First-principles data

DFT-HSE06 gives LaCr2CmO6 in Pmc21 a computed band gap of 4.35 eV.

DFT-r2SCAN predicts that CrMo4Ta3 in P4/mmm has a states at Fermi level with spin-orbit coupling of 0.47 per eV per atom.

DFT-r2SCAN gives TiTc in Pm-3m an elastic constant (C11) of 366 GPa, an elastic constant (C12) of 142 GPa and an elastic constant (C44) of 54.1 GPa.

r2SCAN+rVV10 gives AlIn3Sb4 (310) in P-43m a surface energy of 0.68 J/m².

r2SCAN+rVV10 gives Y2MnFeCl2 in P3m1 a plasma frequency of 1.82 eV, a rms Fermi velocity of 3.48 ×10⁵ m/s, a resistivity times mean free path of 51.9 ×10⁻¹⁶ Ω m², a lowest plasma frequency of 0.03 eV, a highest plasma frequency of 2.23 eV and a resistivity times mean free path along best axis of 34.6 ×10⁻¹⁶ Ω m².

HSE06+SOC predicts that the In0.125Ga0.875P0.375Sb0.625–AlAsSb (Sb fraction 0.4375) heterointerface, pseudomorphic on InP(001) has a hole barrier from the first layer into the second of 0.523 eV and a computed second layer's gap of 1.553 eV.

DFT-r2SCAN gives SrAlGeH in P3m1 a powder d of 95.5 pm/V, a largest d with pump and harmonic polarised alike of 187 pm/V and a Miller ratio of 0.085 pm/V.

DFT-HSE06 gives Al at the Zn position in Zn3MgO4 in Pmn2_1 (site 2a at 0 0.83 0.5) a transition level above valence band (+1/0) of 3.15 eV and a transition level below conduction band (+1/0) of 0.06 eV.

r2SCAN+rVV10 predicts that K3ErCl6 in P21/c has a bulk over shear modulus of 2.25, a longitudinal sound speed of 3.34 km/s, a transverse sound speed of 1.76 km/s, a mean sound speed of 1.97 km/s, a Debye temperature of 192 K and a minimum lattice thermal conductivity of 0.41 W/(m K).

r2SCAN+rVV10 predicts that VTe3 in P21/m has a nearest neighbours (Te–Te) of 2.68 Å and a nearest neighbours (V–Te) of 2.77 Å.

r2SCAN+U predicts that RuNi2NaO6 in R3 has a hole mass (in the ab plane) of 8.2 m_e and a hole mass (along c) of 12 m_e.

r2SCAN+rVV10 gives Cd2MgSe3 in Imm2 a density of 4.88 g/cm³, an energy above competing phases of 9 meV/atom and a cohesive energy of 3.06 eV/atom.

r2SCAN+rVV10 gives Cu5GaO3S in Pc a computed band gap of 0.32 eV.

DFT-r2SCAN gives Pb3Sr5 in I4/mcm a bulk modulus of 27 GPa.

DFT-PBEsol gives AuPd7Ge in Imm2 a shear modulus of 33 GPa and a Young's modulus of 92 GPa.

r2SCAN+rVV10 gives PuYLi2Te4 in P2/m an energy above hull of 5 meV/atom, a cohesive energy of 4.09 eV/atom, a density of 6.12 g/cm³ and a formation energy with spin-orbit coupling of -1.407 eV/atom.